First-principles data

## trigonal AlGa$_{2}$Sb$_{3}$ in P3m1
PET-OMAD-S (machine-learned potential) results
unit-cell volume: 172.3 Å³
number of formula units Z: 1

## alpha-MnTe in P63/mmc
PBE results
remark: not the ground state
unit-cell volume (Z = 2): 91.31 Å³

## tetragonal Ir$_{6}$MnV in P4/mmm
r²SCAN results
unit-cell volume: 111.0 Å³
number of formula units Z: 1

## orthorhombic boron nitride in Cmme
r2SCAN+D4 results
unit-cell volume: 222.0 Å³
number of formula units Z: 12

## orthorhombic WScB$_{3}$ in Cmcm
r²SCAN results
unit-cell volume (20 atoms): 198.6 Å³
volume per atom: 9.930 Å³

## orthorhombic ZrHf$_{2}$GeO$_{8}$ in Pmm2
PBE results
unit-cell volume (Z = 1): 134.0 Å³

## tetragonal Rh$_{4}$NbHf$_{5}$ in P4/mmm
MACE-MPA-0 (machine-learned potential) results
unit-cell volume: 179.6 Å³
number of formula units Z: 1
volume per atom: 17.96 Å³

## orthorhombic ordered KTe$_{0.5}$S$_{1.5}$ in Pnma
r2SCAN+rVV10 results
unit-cell volume (24 atoms): 677.0 Å³
volume per atom: 28.21 Å³

## orthorhombic BiEuSr$_{2}$Na$_{3}$P$_{2}$ in Amm2
r2SCAN+rVV10 results
unit-cell volume: 485.1 Å³
number of atoms in the cell: 18

## tetragonal Mg$_{2}$STe in P4/mmm
PBE results
unit-cell volume: 89.95 Å³
number of formula units Z: 1

## calcium carbide-I in I4/mmm
PBEsol results
unit-cell volume: 92.34 Å³
number of formula units Z: 2

## orthorhombic CdCa$_{2}$As$_{2}$ in Cmc2$_{1}$
SevenNet-0 (machine-learned potential) results
unit-cell volume (Z = 4): 521.2 Å³
volume per atom: 26.06 Å³

## NbW2 in P-3m1
PET-OMat-S (machine-learned potential) results
unit-cell volume (Z = 1): 50.28 Å³
volume per atom: 16.76 Å³

## PbZrO3 in Amm2
CHGNet 0.3.0 (machine-learned potential) results
unit-cell volume: 153.1 Å³
number of formula units Z: 2
volume per atom: 15.31 Å³

## rhombohedral Ge$_{2}$C$_{3}$ in R3m
GFN1-xTB (tight binding) results
unit-cell volume (hexagonal axes, Z = 6): 342.6 Å³

## CsCrF3 in I4/mcm
r2SCAN+rVV10 results
unit-cell volume (Z = 4): 326.8 Å³

## monoclinic PbSbS$_{2}$Br in C2/m
SevenNet-l3i5 (machine-learned potential) results
unit-cell volume: 592.3 Å³
number of atoms in the cell: 20

## delafossite TaAgN$_{2}$ in R$\bar{3}$m
r2SCAN+rVV10 results
unit-cell volume (hexagonal axes, 12 atoms): 159.8 Å³

## K2SbAs in P21/c
r2SCAN+rVV10 results
unit-cell volume: 540.5 Å³
number of formula units Z: 4

## tetragonal Zn$_{2}$GeS$_{4}$ in I$\bar{4}$
HSE06 results
unit-cell volume: 294.0 Å³
number of atoms in the cell: 14

## Ga3PSb2 in P3m1
PET-OMat-S (machine-learned potential) results
unit-cell volume (6 atoms): 161.4 Å³

## trigonal YLu$_{4}$B$_{2}$N$_{2}$ in P$\bar{3}$m1
r²SCAN results
unit-cell volume (9 atoms): 147.0 Å³

## ZrSe2 in R3m
HSE06+D3(BJ) results
unit-cell volume (hexagonal axes, 9 atoms): 213.8 Å³
volume per atom: 23.76 Å³

## trigonal aluminum antimonate in P3$_{2}$21
rSCAN results
unit-cell volume: 274.5 Å³
number of formula units Z: 3
volume per atom: 15.25 Å³

## monoclinic Sr$_{2}$BaGe$_{2}$N$_{2}$ in P2$_{1}$/m
r2SCAN+rVV10 results
unit-cell volume (14 atoms): 325.4 Å³

## Ba2CoGe in R3m
r²SCAN results
unit-cell volume (hexagonal axes): 420.7 Å³
number of atoms in the cell: 12

## hexagonal PdErGe in P$\bar{6}$2m
PBE results
unit-cell volume: 173.8 Å³
number of atoms in the cell: 9

## monoclinic Tl$_{4}$GeS$_{4}$ in Cc
r2SCAN+rVV10 results
unit-cell volume (Z = 4): 986.4 Å³
volume per atom: 27.40 Å³

## orthorhombic ordered Ba$_{0.5}$Sr$_{0.5}$Al$_{3}$ in Amm2
BEEF-vdW results
unit-cell volume (16 atoms): 400.0 Å³
volume per atom: 25.00 Å³

## B1 lanthanum antimonide
PBE results
unit-cell volume: 280.7 Å³
number of atoms in the cell: 8

## LaCu2InO4 in P-3m1
r²SCAN results
unit-cell volume: 128.2 Å³
number of atoms in the cell: 8
volume per atom: 16.02 Å³

## monoclinic Ti$_{5}$W in C2/m
HSE12s results
unit-cell volume: 202.9 Å³
number of atoms in the cell: 12